{"formula": "CaCrO(AsO4)", "sg": "C2/c", "xc": "r2SCAN+U", "heat of formation [eV/atom]": -2.33}